crystal; space group; functional; R at λ = 450 nm [%]; R at λ = 550 nm [%]; R at λ = 633 nm [%]; R at λ = 650 nm [%]
AuHf₂Sb₃; P4̄m2, no. 115; r2SCAN; 41; 43; 55; 56
Al₅Ge; Cmmm, no. 65; r2SCAN; 91; 90; 89; 88